Computed values

Ca2Co5Ge4 (space group C2/m) by PET-OMat-S (machine-learned potential) -> volume 16.5 Å³ per atom
BaPr2Sc2O7 (space group P4_2/mnm, No. 136) by r²SCAN -> volume 14.4 Å³ per atom